Computed values

* TlYSn2Br8 (P2/m): r2SCAN+rVV10 formation enthalpy -1.2 eV/atom
* V2Si4O11 (P-1): r2SCAN+U formation enthalpy -2.9 eV/atom
* barium scandium oxide Ba3Sc4O9 (R-3): HSE06 hybrid DFT formation enthalpy -3.4 eV/atom
* Pd8SiS (P-4): GGA-PBEsol formation enthalpy -0.4 eV/atom
* intermetallic PtZnIn2 (P6_3/mmc): r2SCAN+SOC formation enthalpy -0.3 eV/atom
* Mo2WNbSi2Ge6 (Imm2): MACE-MPA-0 (machine-learned potential) formation enthalpy -0.2 eV/atom
* magnesium titanium sulfide Mg6TiS8 (Fm-3m): r2SCAN+rVV10 formation enthalpy -1.7 eV/atom
* kesterite CdCu2GeSe4: SOGGA formation enthalpy -0.3 eV/atom
* TiAlSbO6 (P4_2nm): r2SCAN meta-GGA formation enthalpy -2.6 eV/atom
* GeIrS4 (C2/m): r2SCAN+rVV10 formation enthalpy -0.4 eV/atom
* LaSiBO5 (P31): r2SCAN meta-GGA formation enthalpy -3.2 eV/atom
* zircon (ZrSiO4): GGA-PBE formation enthalpy -3.1 eV/atom; vs measured: formation enthalpy = -2033.4 kJ/mol, or -3.5125 eV/atom (zircon, 298 K)
* intermetallic Mg5Ag (R32): r2SCAN meta-GGA formation enthalpy -0.1 eV/atom
* NaLaHf2O6 (P4/mmm): GGA-PBEsol formation enthalpy -3.4 eV/atom
* YBi2 (Pnma): r2SCAN+rVV10 formation enthalpy -0.7 eV/atom
* titanium chromium silicide TiCrSi2 (Cmmm): r2SCAN meta-GGA formation enthalpy -0.5 eV/atom
* tungsten iridium silicide WIr3Si4 (P2_1/m): r2SCAN meta-GGA formation enthalpy -0.6 eV/atom
* C6H12Cl4Hg2N4 (Fddd): r2SCAN+rVV10 formation enthalpy -0.2 eV/atom
* intermetallic Zr4Co4ZnAg (C2/m): GGA-PBEsol formation enthalpy -0.3 eV/atom
* C12H7Cl3 (Cc): r2SCAN+rVV10 formation enthalpy 0.0 eV/atom
* intermetallic YMg3Cu (Cmmm): r2SCAN meta-GGA formation enthalpy -0.1 eV/atom
* zirconium indium boride Zr2InB2 (P-6m2): r2SCAN meta-GGA formation enthalpy -0.8 eV/atom
* zinc aluminum zirconium nitride ZnAl4ZrN6 (Cm): r2SCAN meta-GGA formation enthalpy -1.4 eV/atom
* intermetallic Zn2ScSn (P4/mmm): SOGGA formation enthalpy -0.4 eV/atom
* W3Si2O13 (P31m): r2SCAN+U formation enthalpy -2.5 eV/atom
* Ge3SbSe6 (P21/m): r2SCAN+rVV10 formation enthalpy -0.2 eV/atom
* Pt5S3Se5Te2 (P3m1): optPBE-vdW formation enthalpy -0.4 eV/atom
* Zr3Cu2Zn (P4/mmm): r2SCAN meta-GGA formation enthalpy -0.2 eV/atom
* barium lanthanum indium selenide BaLa2In2Se7 (Pbam): BLYP formation enthalpy -1.5 eV/atom
* intermetallic PrTl (Pm-3m): r2SCAN meta-GGA formation enthalpy -0.5 eV/atom
* SrMg2I6 (C2/m): r2SCAN+D3(BJ) formation enthalpy -1.7 eV/atom
* Ti3Ni2Al (Pmc21): r2SCAN meta-GGA formation enthalpy -0.4 eV/atom